{"formula": "CuAlGeSe4", "sg": "#82", "xc": "PET-MAD-S 1.6 (machine-learned potential)", "cell volume V [Å³]": 328.6, "number of formula units Z": 2, "volume per atom [Å³]": 23.47}